Calculated properties

With PBEsol, with the gap widened to HSE06's, we obtain for Cd1 Mg1 P4 Sn2 (I$\bar{4}$, tetragonal) an electronic permittivity with the gap widened to HSE06's of 9.0 and a static permittivity with the gap widened to HSE06's of 11.6.